Computed values

According to PET-MAD-S 1.6 (machine-learned potential), W3SiGe5 [C2, No. 5] (applied [001]–[010] shear of +3.6%) has a strain energy per atom of 7.640 meV per atom and a shearing stress (τ) of 4.651 GPa.

According to r2SCAN meta-GGA, Nb6Si2O11 [C2/m, No. 12] has a bulk modulus of 162 GPa.

At the r2SCAN with HSE06 band edges level, a Ho atom occupying a Ga lattice site in Ga3AlO6 [R-3, No. 148] (6c position, (x, y, z) = (0, 0, 0.18), growth chemical potentials minimizing the defect's E_form) shows a formation energy (EF = Eg/2) of 1.65 eV.

At the r2SCAN+U level, cubic perovskite TlCoF3 shows a mean atomic spin moment of cobalt including its induced spin density of 3 μ_B.